Calculated properties

| Formula | Symmetry | Method | Result | observed |
|---|---|---|---|---|
| KAg2Br3 | Pmmn | r2SCAN + spin-orbit coupling | magnitude of the valence-band spin splitting 0.00 meV; spin-splitting coefficient α_VB 0.00 eV Å; spin splitting Δ_CB 0.00 meV; spin-splitting coefficient α for conduction electrons 0.00 eV Å | - |
| TiAu2 intermetallic | I4/mmm | r2SCANh | cell parameter a 3.426 angstrom; c-axis lattice parameter 8.596 angstrom | a = 3.419, c = 8.514 Å (C11b) |